First-principles data

r²SCAN gives NiFe7 in Im-3m a saturation magnetization of 2.46 T and a spin polarization P at the Fermi energy of -15 %.